- Al3N2As [P3m1]: DFT (PBEsol) cell volume V (Z = 2) 165.2 Å³
- Sr5Mg4Ga4 [I4/m]: r2SCAN meta-GGA conventional cell volume (26 atoms) 754.5 Å³